Simulation summary

LaAuO2 (lanthanum gold oxide) (space group R-3m); r2SCANh; net magnetic moment μ: 0.00 μB/atom
Mn-Ni compound MnNi2 (space group I41/amd); r2SCAN meta-GGA (remark: the magnetic order is undecided); net magnetic moment μ: 1.63 μB/atom